Computed values

hexagonal Gd3WO6(BO3) in P63, #173, 300 K | DFT-r2SCAN | lattice thermal conductivity within one 100 nm grain (a) 1.8 W/(m K) | lattice thermal conductivity within one 100 nm grain (b) 1.8 W/(m K) | lattice thermal conductivity within one 100 nm grain (c) 2.4 W/(m K)
orthorhombic CdSeO3 in Pnma, #62, 300 K | DFT-r2SCAN | lattice thermal conductivity within one 100 nm grain (a) 2.3 W/(m K) | lattice thermal conductivity within one 100 nm grain (b) 3.1 W/(m K) | lattice thermal conductivity within one 100 nm grain (c) 3.4 W/(m K)
orthorhombic RbY2CuS4 in Cmcm, #63, 300 K | DFT-r2SCAN | lattice thermal conductivity within one 100 nm grain (a) 3.2 W/(m K) | lattice thermal conductivity within one 100 nm grain (b) 1.5 W/(m K) | lattice thermal conductivity within one 100 nm grain (c) 1.7 W/(m K)
KNbS2 in P63/mmc, at 600 K | DFT-r2SCAN | lattice thermal conductivity within one 100 nm grain (a) 5.3 W/(m K) | lattice thermal conductivity within one 100 nm grain (b) 5.3 W/(m K) | lattice thermal conductivity within one 100 nm grain (c) 2.1 W/(m K)
YBiV2O8 in I-4m2, at 300 K | DFT-r2SCAN | lattice thermal conductivity within one 100 nm grain (a) 2.2 W/(m K) | lattice thermal conductivity within one 100 nm grain (b) 2.2 W/(m K) | lattice thermal conductivity within one 100 nm grain (c) 3.3 W/(m K)
DyCoO3 in Pnma, at 300 K | r2SCAN+U | lattice thermal conductivity within one 100 nm grain (a) 6.2 W/(m K) | lattice thermal conductivity within one 100 nm grain (b) 6.0 W/(m K) | lattice thermal conductivity within one 100 nm grain (c) 5.6 W/(m K)
monoclinic NaTiO(AsO4) in P21/c, #14, 300 K | DFT-r2SCAN | lattice thermal conductivity within one 100 nm grain (a) 2.3 W/(m K) | lattice thermal conductivity within one 100 nm grain (b) 2.3 W/(m K) | lattice thermal conductivity within one 100 nm grain (c) 2.4 W/(m K)
tetragonal BaMgBiF in P4/nmm, #129, 300 K | r2SCAN+rVV10 | lattice thermal conductivity within one 100 nm grain (a) 3.0 W/(m K) | lattice thermal conductivity within one 100 nm grain (b) 3.0 W/(m K) | lattice thermal conductivity within one 100 nm grain (c) 1.9 W/(m K)
rhombohedral La3MoO6 in R-3, #148, 600 K | r2SCAN+U | lattice thermal conductivity within one 100 nm grain (a) 2.7 W/(m K) | lattice thermal conductivity within one 100 nm grain (b) 2.7 W/(m K) | lattice thermal conductivity within one 100 nm grain (c) 1.9 W/(m K)
orthorhombic InAlSe3 in Cmc21, #36, 600 K | r2SCAN+rVV10 | lattice thermal conductivity within one 100 nm grain (a) 1.6 W/(m K) | lattice thermal conductivity within one 100 nm grain (b) 0.32 W/(m K) | lattice thermal conductivity within one 100 nm grain (c) 1.3 W/(m K)
orthorhombic TlCuZrSe3 in Cmcm, #63, 300 K | DFT-r2SCAN | lattice thermal conductivity within one 100 nm grain (a) 1.4 W/(m K) | lattice thermal conductivity within one 100 nm grain (b) 0.26 W/(m K) | lattice thermal conductivity within one 100 nm grain (c) 1.2 W/(m K)
langasite-type Ba3Zn3(TeO6)(PO4)2, 300 K | DFT-r2SCAN | lattice thermal conductivity within one 100 nm grain (a) 0.97 W/(m K) | lattice thermal conductivity within one 100 nm grain (b) 0.97 W/(m K) | lattice thermal conductivity within one 100 nm grain (c) 1.8 W/(m K)
orthorhombic ZnAlCrS4 in Imma, #74, 300 K | DFT-r2SCAN | lattice thermal conductivity within one 100 nm grain (a) 6.7 W/(m K) | lattice thermal conductivity within one 100 nm grain (b) 7.1 W/(m K) | lattice thermal conductivity within one 100 nm grain (c) 6.3 W/(m K)
monoclinic Y5Ru2O12 in C2/m, #12, 300 K | DFT-r2SCAN | lattice thermal conductivity within one 100 nm grain (a) 5.2 W/(m K) | lattice thermal conductivity within one 100 nm grain (b) 8.3 W/(m K) | lattice thermal conductivity within one 100 nm grain (c) 4.5 W/(m K)
rhombohedral BiInTe2 in R3m, #160, 300 K | r2SCAN+rVV10 | lattice thermal conductivity within one 100 nm grain (a) 0.58 W/(m K) | lattice thermal conductivity within one 100 nm grain (b) 0.58 W/(m K) | lattice thermal conductivity within one 100 nm grain (c) 0.38 W/(m K)
Cu2SnSe2S in Cmc21, at 300 K | DFT-r2SCAN | lattice thermal conductivity within one 100 nm grain (a) 2.2 W/(m K) | lattice thermal conductivity within one 100 nm grain (b) 2.1 W/(m K) | lattice thermal conductivity within one 100 nm grain (c) 2.4 W/(m K)